Simulation summary

Calculations on Th$_3$N$_4$ (R$\bar{3}$m, rhombohedral) with GGA-PBEsol yield a unit-cell volume (hexagonal axes, 21 atoms) of 346.1 Å³ and a volume per atom of 16.48 Å³.
Calculations on Co$_5$PtS$_8$ (F$\bar{4}$3m, cubic) with r²SCAN yield a volume of the unit cell (Z = 4) of 848.4 Å³.
Calculations on YCrSbO6 (C2) with r2SCAN+U yield a cell volume V (18 atoms) of 220.3 Å³.
Calculations on InSb$_2$ (P6/mmm, hexagonal) with PET-MAD-S 1.6 (machine-learned potential) yield a volume of the conventional unit cell of 82.21 Å³ and a number of atoms in the cell of 3.
With r2SCAN+D4, we obtain for ZrCl$_2$ (P6$_3$/mmc, hexagonal) a unit cell volume (Z = 2) of 131.4 Å³ and a volume per atom of 21.90 Å³.
With PET-OMat-S (machine-learned potential), we obtain for VNCl (Cmmm, orthorhombic) a unit-cell volume of 165.1 Å³, a number of formula units Z of 4 and a volume per atom of 13.76 Å³.
With MACE-MPA-0 (machine-learned potential), we obtain for ScTaO4 (I-4m2) a cell volume V (Z = 2) of 162.2 Å³ and a volume per atom of 13.51 Å³.
Calculations on CMoN2Ta2 (Amm2) with AM05 yield a cell volume (Z = 2) of 133.6 Å³.
With PET-MAD-S 1.6 (machine-learned potential), we obtain for Ti$_2$SiSn (Pmn2$_1$, orthorhombic) a unit cell volume of 141.4 Å³, a number of formula units Z of 2 and a volume per atom of 17.68 Å³.
Calculations on Ta$_2$W$_3$IrAl$_2$ (P4mm, tetragonal) with MACE-MPA-0 (machine-learned potential) yield a unit cell volume of 126.1 Å³ and a number of formula units Z of 1.
Calculations on MgYZn$_2$In (F222, orthorhombic) with rMS-RPBEl yield a volume of the unit cell of 423.0 Å³, a number of formula units Z of 4 and a volume per atom of 21.15 Å³.
With r²SCAN, we obtain for La$_3$Co$_4$Ni$_{11}$ (Cmmm, orthorhombic) a conventional cell volume of 513.0 Å³ and a number of atoms in the cell of 36.